First-principles data

Hg3In2Te6 [C2] by r²SCAN+rVV10 -> unit cell volume 762.7 Å³, number of atoms in the cell 22
BaSrAsI [P6₃mc] by r²SCAN -> unit cell volume (Z = 2) 314.3 Å³
Zn₃SSeTe [Cm] by PBEsol -> unit cell volume 275.2 Å³, number of atoms in the cell 12, volume per atom 22.94 Å³
B1 AlN by LDA -> unit cell volume 64.17 Å³, number of formula units Z 4, volume per atom 8.021 Å³
SbAsTeSe2 [P1] by r²SCAN+D4 -> unit cell volume 151.2 Å³, number of formula units Z 1
PbBeSSe [R3m] by PBEsol -> unit cell volume (hexagonal axes, 12 atoms) 289.4 Å³
FeBrF₂ [P4₂/mnm] by r²SCAN+U -> unit cell volume (16 atoms) 262.1 Å³
PbCaZr₂O₆ [P4/mmm] by LAK -> unit cell volume 144.6 Å³, number of formula units Z 1
CsAuCaTe2 [Cmme] by SevenNet-0 (machine-learned potential) -> unit cell volume 844.0 Å³, number of atoms in the cell 20
InSbS3 [Pnma] by r²SCAN+rVV10 -> unit cell volume 473.4 Å³, number of formula units Z 4, volume per atom 23.67 Å³
LaTiBiO6 [P312] by SevenNet-l3i5 (machine-learned potential) -> unit cell volume (Z = 1) 132.7 Å³
Ba2TiO4 [P21/c] by HSEsol -> unit cell volume 481.6 Å³, number of formula units Z 4
KMnFeS₃ [C222₁] by r²SCAN+rVV10 -> unit cell volume 549.1 Å³, number of atoms in the cell 24, volume per atom 22.88 Å³
SnGe₃ [Imm2] by r²SCAN -> unit cell volume 412.4 Å³, number of formula units Z 4
InTeCl [Pnnm] by HSE06+D3 -> unit cell volume (Z = 4) 367.6 Å³
NaAgGaAlO₄ [I-4] by CAM-B3LYP -> unit cell volume (16 atoms) 206.8 Å³
AgCoSeCl [I2₁2₁2₁] by r²SCANh -> unit cell volume (Z = 4) 395.5 Å³
LaScSnO5 [Pnma] by r²SCAN+rVV10 -> unit cell volume 449.9 Å³, number of atoms in the cell 32
MoVC₂ [P-3m1] by LDA -> unit cell volume (4 atoms) 38.15 Å³
Co3CuInSn [P3m1] by SevenNet-l3i5 (machine-learned potential) -> unit cell volume 83.93 Å³, number of atoms in the cell 6
Ge₅Si₉ [Imm2] by PBEsol -> unit cell volume 586.3 Å³, number of atoms in the cell 28, volume per atom 20.94 Å³
Ca2ZnSn2 [C2/m] by SevenNet-l3i5 (machine-learned potential) -> unit cell volume (20 atoms) 538.3 Å³, volume per atom 26.91 Å³
NaNb₁₀O₁₈ [P2₁/c] by r²SCAN -> unit cell volume 708.2 Å³, number of atoms in the cell 58, volume per atom 12.21 Å³
KNaBe₂F₆ [C2/c] by r²SCAN -> unit cell volume 488.8 Å³, number of atoms in the cell 40, volume per atom 12.22 Å³